Simulation summary

| Compound | Symmetry | Theory | Result |
|---|---|---|---|
| RbPbPS<sub>4</sub> | Pnma, no. 62 | r2SCAN+rVV10 | number of electrons in occupied 4p states per Rb atom 6.0; occupied Rb 4p band center relative to the valence band maximum -10.07 eV; number of electrons in occupied 6s states per Pb atom 2.0; occupied Pb 6s band center relative to the valence band maximum -6.40 eV; number of electrons in occupied 6p states per Pb atom 1.4; number of electrons in occupied 3p states per P atom 2.8 |
| MgAg5Sb | P4/mmm | r2SCAN | Fermi-level density of states 0.38 per eV per atom |